Simulation summary

MgCdZn2Te4 (Cm) by HSE06 → volume of the unit cell 506.9 Å³, number of atoms in the cell 16, volume per atom 31.68 Å³
SrCd15Zn16Se32 (I-4m2) by HSEsol → volume of the unit cell 3238 Å³, number of formula units Z 2
pyrophanite (TiMnO3) (R-3) by GGA-PBE (remark: not the ground state) → volume of the unit cell (hexagonal axes, 30 atoms) 330.7 Å³
lithium molybdate (Li2MoO4) (R-3) by r²SCAN → volume of the unit cell (hexagonal axes, Z = 18) 1691 Å³, volume per atom 13.42 Å³
SnPt2S3Se3 (P3m1) by rev-vdW-DF2 → volume of the unit cell (Z = 1) 189.5 Å³
TiCoGa5 (P4/mmm) by r2SCAN+rVV10 → volume of the unit cell (7 atoms) 103.6 Å³, volume per atom 14.80 Å³
TiMn2Pt3 (Cmmm) by SevenNet-0 (machine-learned potential) (remark: not the ground state; doubtful: it relaxed to a cell whose proportions differ from the given one's by over 8%) → volume of the unit cell 371.9 Å³, number of formula units Z 4
Ba2ZnGe2OS6 (P-42_1m) by r²SCAN → volume of the unit cell (Z = 2) 602.4 Å³
delafossite silver indium oxide by B3LYP → volume of the unit cell (hexagonal axes, Z = 3) 184.0 Å³, volume per atom 15.33 Å³
InNi2Al (P4/mmm) by GGA-PBEsol → volume of the unit cell 53.29 Å³, number of atoms in the cell 4
Mn3AuZn2 (Cmmm) by MACE-MPA-0 (machine-learned potential) → volume of the unit cell (Z = 2) 176.6 Å³
Be2Hg3S4Se (Imm2) by HSE06 → volume of the unit cell (Z = 2) 425.8 Å³
RuCoAl2 (P4/mmm) by LDA → volume of the unit cell 48.24 Å³, number of atoms in the cell 4, volume per atom 12.06 Å³
YAl (Cmcm) by r²SCAN → volume of the unit cell (16 atoms) 376.6 Å³
Mg2GeO4 (Imma) by r2SCAN+D3(BJ) → volume of the unit cell 567.5 Å³, number of formula units Z 8, volume per atom 10.13 Å³
BaAlGaO4 (Cc) by r²SCAN → volume of the unit cell (28 atoms) 428.5 Å³
Cs4RbTh10Ga24 (Pmma) by r2SCAN+rVV10 → volume of the unit cell (78 atoms) 2250 Å³
Ca3Sn2O7 (Cmmm) by r2SCAN+rVV10 → volume of the unit cell 319.9 Å³, number of atoms in the cell 24
Li2CuTaSe4 (P-42m) by HSE06 → volume of the unit cell 226.7 Å³, number of formula units Z 1
SbAsN6 (R3) by HSE06 → volume of the unit cell (hexagonal axes, Z = 3) 277.2 Å³
Sr2Sc2Si2PN5 (P1) by r2SCAN+SOC → volume of the unit cell 183.7 Å³, number of formula units Z 1
stannite copper cobalt tin selenide by r2SCAN+rVV10 → volume of the unit cell (16 atoms) 357.0 Å³
Bi6Te5Se (P3m1) by PBE+D3(BJ) → volume of the unit cell 394.3 Å³, number of atoms in the cell 12
AgZrO3 (Im-3) by r²SCAN → volume of the unit cell 502.0 Å³, number of atoms in the cell 40, volume per atom 12.55 Å³